triclinic Ca5Y3Mn3Ti5O24 in P1; DFT (r2SCAN) (remark: the magnetic order is undecided); total magnetic moment per atom: 0.3 μ_B/atom
Y4ScIn2 in R-3m; DFT (r2SCAN); μ_0M_s: 0.16 T; spin polarization at EF: 66 %
BaIrF6 in R-3; r2SCAN shifted to the HSE06 gap; calculated absorption onset relative to the band gap: 0.09 eV; E_onset (direct absorption, α = 10/μm): 5.32 eV; α_direct at λ = 589 nm: 0.00 per μm; ideal solar cell efficiency for a 0.5 μm thick absorber with direct absorption only: 4.7 %
tetragonal Ca2CuAu7 in P-4m2; DFT (r2SCAN); absolute value of eQV_zz/h at the copper nucleus: 12.7 MHz; Cu NQR frequency ν_NQR (highest line): 6.33 MHz
arsenopyrite-type RuSbTe in P21/c, (010) surface, ending in SbTe over 2 Ru; DFT (r2SCAN); position of filled surface states above the valence band edge: 0.27 eV; depth of empty surface states below the conduction band minimum: 0.19 eV; mean in-plane tensile surface stress: 0.2 N/m
alpha-AgGaO2 in R-3m; WC (remark: doubtful); directional harmonic mean hole mass ⟨1/mh*⟩⁻¹: 0.695 m0
orthorhombic SrPdZn2Ge in Imm2; DFT (r2SCAN); closest Pd–Ge contact distance: 2.52 angstrom; closest Zn–Ge contact distance: 2.53 angstrom; minimum Zn–Zn interatomic distance: 2.56 angstrom; closest Sr–Pd contact distance: 3.28 angstrom
tetragonal In3GaSb4 in I-42m, (101) surface plane, top layer a half-occupied layer of In, then Sb, from the bulk band edges; hybrid DFT (HSE06); surface ionization potential (IP): 4.6 eV
Cd5Se4Te in R3m; r2SCAN-L; ΔEf: -0.7 eV atom⁻¹
Ba2Ga7Ge in P-4m2; DFT (r2SCAN); elastic constant C11: 82.8 GPa; elastic constant C12: 44.9 GPa; elastic constant C13: 34.2 GPa; elastic constant C33: 97.3 GPa; elastic constant C44: 50.4 GPa; elastic constant C66: 37.2 GPa
rhombohedral K3Tl3ZnF8 in R-3m; DFT (r2SCAN); calculated Eg^dir (with SOC): 3.86 eV
Mg16TiAl12 in I-43m; DFT (r2SCAN); mean atoms-in-molecules (AIM) charge on Mg: 1.38 e; mean atoms-in-molecules (AIM) charge on Ti: 0.81 e; mean atoms-in-molecules (AIM) charge on Al: -1.91 e
Pd(111) on MoSi2(101) (molybdenum disilicide structure); r2SCAN+rVV10; interlayer distance at the interface: 1.74 angstrom
monoclinic YNi3CuAl in P2/m; DFT (r2SCAN); closest Ni–Al contact distance: 2.44 angstrom; closest Cu–Al contact distance: 2.48 angstrom; closest Y–Ni contact distance: 2.84 angstrom
Mn2FeAuN in P4/mmm; DFT (r2SCAN); unscreened free-electron (Drude) plasma energy: 3.36 eV; lowest principal unscreened plasma frequency: 3.24 eV; lowest-energy plasmon: 21.11 eV; percentage of solar radiation absorbed by an opaque slab: 51 %; fraction of daylight transmitted by a 10-nm-thick film: 28 %; spectral width of the hyperbolic regime: 0.00 eV
monoclinic Y2Te4O11 in C2/c; DFT (r2SCAN); vibrational free energy F_vib at T = 50 K: 61 meV atom⁻¹; vibrational free energy F_vib at T = 100 K: 59 meV atom⁻¹; vibrational free energy F_vib at T = 200 K: 48 meV atom⁻¹; vibrational free energy F_vib at T = 298 K: 29 meV atom⁻¹; vibrational free energy F_vib at T = 600 K: -68 meV atom⁻¹; vibrational free energy F_vib at T = 1000 K: -251 meV atom⁻¹
Sc3IrO6 in R-3; DFT (r2SCAN); separation between the STH level and the top of the valence band: 1.13 eV; hole self-trapping energy: 0.452 eV
hexagonal Zr2N2Se in P63/mmc; r2SCAN's bands fitted to HSE06's (with spin-orbit coupling); band gap used in the calculation (HSE06 with spin-orbit coupling): 1.11 eV
monoclinic CsKI2O6 in Pm, +1.5% biaxial strain in the (001) plane; DD-RSH-CAM; calculated Eg: 6.0 eV
SrPbWMoO8 in I-4, on the lattice of BaSrWMoO8; hybrid DFT (HSE06); lowest optical-branch frequency at the BZ center (negative for an imaginary mode): 16.85 cm⁻¹
NbCo2Ru in P4/mmm; DFT (r2SCAN); highest spin moment in any atom-centred sphere: 1.48 μ_B; energy change from the most favourable altermagnetic order to the most favourable competing order: -26 meV per magnetic atom
orthorhombic Ta3P5 in Cmcm, -1.5% biaxial strain in the (010) plane; HISS+SOC; N(E) within ~0.4 eV of EF: 0.409 states/eV per atom; E(ε) − E(0): 4.205 meV atom⁻¹; mean in-plane normal stress in the tension-positive convention: -2.533 GPa
interface between W and CdTe(110); r2SCAN with HSE06 band edges (remark: this method failed a lab check: a barrier's change between two contacts on one III–V crystal; this method failed a lab check: a barrier's change between two nitrides or other such compounds on Si or Ge); Ec − EF at the interface: -0.24 eV; EF − Ev at the interface: 1.48 eV [experiment: W on CdTe: Schottky barrier for holes 1.05 eV]
rhombohedral Ca3PbCl8 in R-3m; r2SCAN+rVV10; average Bader volume of Ca: 13.4 Å^3; average Bader volume of Pb: 23.9 Å^3; average Bader volume of Cl: 33.3 Å^3